C14H12CdN8S2 (space group P-1, No. 2) by r2SCAN+rVV10 -> calculated minimum direct band gap 2.07 eV
Y6TeO12 (space group R-3) by HSE06 hybrid DFT -> calculated minimum direct band gap 5.11 eV, calculated band-gap energy (incl. SOC) 4.95 eV, mass per unit volume 5.52 g/cm³, energy above the lowest-energy combination of other phases -37 meV atom⁻¹